Q: What does r²SCAN and r²SCAN+rVV10 give for BaAg2SiSe3S [P1, No. 1] (remark: signs depend on the cell's orientation)?
A: The linear EO (Pockels) coefficient r43 is 3.12 pm/V, the linear EO (Pockels) coefficient r11 is -2.50 pm/V, the linear EO (Pockels) coefficient r22 is -1.88 pm/V, the linear EO (Pockels) coefficient r32 is 1.80 pm/V, the linear EO (Pockels) coefficient r53 is 1.77 pm/V and the linear EO (Pockels) coefficient r21 is 1.59 pm/V.

Q: What does r2SCAN give for CdBeSe2 [Pna21, No. 33] (remark: signs depend on the cell's orientation)?
A: The linear EO (Pockels) coefficient r33 is 2.21 pm/V, the linear EO (Pockels) coefficient r23 is -1.41 pm/V, the linear EO (Pockels) coefficient r42 is -1.11 pm/V, the linear EO (Pockels) coefficient r51 is -0.84 pm/V and the linear EO (Pockels) coefficient r13 is -0.58 pm/V.

Q: What does r2SCAN give for NaVO2F2 [P21] (remark: signs depend on the cell's orientation)?
A: The linear EO (Pockels) coefficient r63 is -0.71 pm/V and the linear EO (Pockels) coefficient r41 is -0.38 pm/V.

Q: What does r2SCAN give for SiO2 [Cc] (remark: signs depend on the cell's orientation)?
A: The linear EO (Pockels) coefficient r11 is -0.64 pm/V, the linear EO (Pockels) coefficient r21 is 0.31 pm/V, the linear EO (Pockels) coefficient r31 is 0.25 pm/V, the linear EO (Pockels) coefficient r53 is 0.24 pm/V, the linear EO (Pockels) coefficient r62 is 0.21 pm/V and the linear EO (Pockels) coefficient r23 is 0.17 pm/V.

Task: estimate the r²SCAN and r²SCAN+rVV10 result for Ag3TaS4 [P-43m, No. 215] (remark: signs depend on the cell's orientation).
Answer: linear EO (Pockels) coefficient r41 0.29 pm/V

Task: estimate the r2SCAN result for LaBiCu2O2S2 [P4mm] (remark: signs depend on the cell's orientation).
Answer: linear EO (Pockels) coefficient r51 -20.1 pm/V, linear EO (Pockels) coefficient r13 -6.91 pm/V and linear EO (Pockels) coefficient r33 1.28 pm/V

Q: What does r2SCAN give for Sr3La(CN2)2F5 [Cm, No. 8] (remark: signs depend on the cell's orientation)?
A: The linear EO (Pockels) coefficient r31 is -4.13 pm/V, the linear EO (Pockels) coefficient r42 is -1.98 pm/V, the linear EO (Pockels) coefficient r62 is 1.77 pm/V, the linear EO (Pockels) coefficient r51 is -1.33 pm/V, the linear EO (Pockels) coefficient r23 is -1.28 pm/V and the linear EO (Pockels) coefficient r21 is 1.11 pm/V.

Task: estimate the r²SCAN and r²SCAN+rVV10 result for CdBeTe2 [Cm, No. 8] (remark: signs depend on the cell's orientation).
Answer: linear EO (Pockels) coefficient r51 -1.23 pm/V, linear EO (Pockels) coefficient r62 1.00 pm/V, linear EO (Pockels) coefficient r21 0.98 pm/V and linear EO (Pockels) coefficient r13 -0.93 pm/V

Task: estimate the r2SCAN result for LaAg2BiO2S2 [P4mm, No. 99] (remark: signs depend on the cell's orientation).
Answer: linear EO (Pockels) coefficient r51 -54.1 pm/V, linear EO (Pockels) coefficient r13 -4.80 pm/V and linear EO (Pockels) coefficient r33 1.50 pm/V

Q: What does r²SCAN and r²SCAN+rVV10 give for Mg4Te3Se [P-4m2, No. 115] (remark: signs depend on the cell's orientation)?
A: The linear EO (Pockels) coefficient r13 is -0.93 pm/V and the linear EO (Pockels) coefficient r51 is -0.88 pm/V.

Q: What does r2SCAN give for Pr3Si2O7Cl3 [P21, No. 4] (remark: signs depend on the cell's orientation)?
A: The linear EO (Pockels) coefficient r61 is 0.31 pm/V and the linear EO (Pockels) coefficient r12 is 0.15 pm/V.

Task: estimate the r2SCAN result for SrTiSi3O9 [P-6c2, No. 188] (remark: signs depend on the cell's orientation).
Answer: linear EO (Pockels) coefficient r22 -1.47 pm/V